Simulation summary

We ran r2SCAN with HSE06 band edges on the selenium vacancy in Hf2N2Se (space group P6_3/mmc, #194) (in the growth limit that most favours this defect) (remark: further charges may be stable) and found that its formation energy with Fermi level at valence band top (charge +2) is -0.55 eV, its formation energy with Fermi level at valence band top (charge +1) is 0.53 eV and its formation energy with Fermi level at valence band top (charge 0) is 1.97 eV.
When SrFeBi2O6 (space group R3, #146) (uniaxially strained by +3% along [0001]) is calculated with r²SCAN, the lattice constant a is 5.729 Å, the lattice constant c is 15.67 Å, the density is 7.354 g/cm³, the mean distance to the nearest neighbour is 2.147 Å, the shortest distance from Bi to its first shell of neighbours is 2.205 Å and the longest distance from Bi to its first shell of neighbours is 2.394 Å.